r2SCAN meta-GGA predicts that monoclinic GaCoB in P2<sub>1</sub>/m has a magnetic moment per formula unit of 0.00 μB.